Crystal & Space group & Theory & Result \\
\hline
orthorhombic Er$_{2}$Ni$_{3}$Si$_{5}$ & Ibam & DFT-r2SCAN & cell volume V (40 atoms) 584.0 Å³ \\
monoclinic Ag$_{3}$PS$_{4}$ & C2 & r2SCAN+rVV10 & cell volume V (Z = 2) 332.6 Å³ \\
cubic K$_{3}$AuO & Pm$\bar{3}$m & DFT-PBE & cell volume V 151.5 Å³; number of atoms in the cell 5 \\
MgMo2O4 & Fd-3m & DFT-PBEsol & cell volume V 611.6 Å³; number of atoms in the cell 56 \\
chalcopyrite CdGeAs$_{2}$ & - & SCAN & cell volume V 402.8 Å³; number of formula units Z 4 \\
tetragonal SrPd$_{2}$SiAs & I4mm & r2SCAN+SOC & cell volume V 190.0 Å³; number of atoms in the cell 10 \\
rhombohedral Mg$_{2}$ScTaO$_{6}$ & R3 & DFT-r2SCAN & cell volume V (hexagonal axes, Z = 3) 329.1 Å³; volume per atom 10.97 Å³ \\
A15 Mo$_{3}$Si & Pm$\bar{3}$n & rVV10 & cell volume V 120.6 Å³; number of formula units Z 2 \\